## CaF2-type CoSi₂
GFN1-xTB (tight binding) results
remark: without LO-TO splitting
highest phonon wavenumber at q = 0 (without LO–TO splitting): 337 1/cm

## ordered Ga₀.₆Al₀.₄As (space group Imm2, no. 44)
HSE results
calculated minimum vertical gap between the valence and conduction bands: 1.90 eV
experimental value: Ga0.6Al0.4As (alloy, F-43m): band gap = 1.92 eV (film, 296 K, band-edge photoluminescence peak energy, composition by AES)

## Ac-Mg-Ga compound AcMg₂Ga₂ (space group P4/mmm, no. 123), (1 1 0) facet
r²SCAN results
E_surf: 0.96 J/m^2

## LiBa4Ta3O12 (space group R3m)
r²SCAN results
maximum zone-center phonon frequency without the nonanalytic correction: 819 1/cm
position of the strongest Raman peak between 120 and 400 cm⁻¹: 269 1/cm
absolute Raman efficiency of the dominant line in the 120–400 cm⁻¹ window: 89.6 10⁻⁹ per cm and steradian
total Raman efficiency S_tot in the 120–400 cm⁻¹ window without LO lines: 395.2 10⁻⁹ per cm and steradian
area of the most intense Raman band in the 120–400 cm⁻¹ range as a percentage of the full-spectrum area: 7 %

## cubic SrVO₃
r²SCAN results
spectral width of the transparent region above the lowest plasmon frequency: 1.36 eV
width of the photon-energy range with indefinite permittivity: 0.00 eV
metric chroma (C*): 17
L* value: 45
a* (+ red, − green): 0.00
b* value: -17

## ordered Tl₂Ge₀.₅Sn₀.₅F₆ (space group P3̄m1, no. 164), neutral Tl interstitial (Tlᵢ), 36-atom supercell, referenced to the pure elements
LDA results
defect formation energy: 2.19 eV

## TaVO₅ (tantalum vanadium oxide) (space group P4/nmm, no. 129)
r²SCAN results
compression modulus: 124 GPa

## ordered Mg₀.₅Zn₀.₅Se (space group P3m1, no. 156)
HSE06@PBE results
calculated bandgap energy: 2.64 eV

## CaCu2Te2 (space group P-3m1)
r²SCAN+rVV10 results
cell volume per atom: 23.4 Å³/atom

## Mg4Tl3Ge4 (space group C2/m)
r²SCAN results
cell volume per atom: 23.3 Å³/atom

## Ca₂CoAlO₅ (calcium cobalt aluminum oxide) (space group C2, no. 5)
r²SCAN+U results
formation energy per atom: -2.75 eV/atom

## rock-salt MgS (space group Fm3̄m, no. 225), +2% biaxial strain parallel to (001), zero out-of-plane strain
GGA-PBEsol results
hole effective mass (harmonic mean over directions): 0.481 mₑ
E_strain: 7.831 meV/atom
mean in-plane normal stress in the tension-positive convention: 3.434 GPa

## BiNi₃Se₆ (bismuth nickel selenide) (space group R3̄, no. 148)
r²SCAN results
net magnetization: 0.00 μB per atom

## PdGeSe (space group Pca21)
HSE results
calculated bandgap energy: 0.08 eV

## Ca₂Cu₆P₅ (calcium copper phosphide) (space group I4/mmm, no. 139)
r²SCAN results
ρ_calc: 5.26 g/cc
E_hull (compound itself excluded from the hull): 1 meV/atom
cohesive energy E_c: 3.97 eV/atom
density of states at the Fermi level: 0.17 per eV per atom

## SbSBr (space group Pnma, no. 62)
a calculation of effective masses (r²SCAN on HSE06+D3's structure, without spin-orbit coupling) results
direction-averaged hole mass: 0.83 mₑ
DOS effective mass of electrons m_de: 1.46 mₑ
lowest eigenvalue of the electron effective-mass tensor at the r2SCAN level: 0.26 mₑ
largest principal value of the conduction-band effective mass tensor: 1.74 mₑ
interband spacing to the next-higher band at the electron band edge: 0.29 eV
DOS effective mass m_d* for holes: 1.24 mₑ